Simulation summary

With r2SCAN meta-GGA, we obtain for the (110) surface of Zr3P in P42/n a work function φ of 3.09 eV.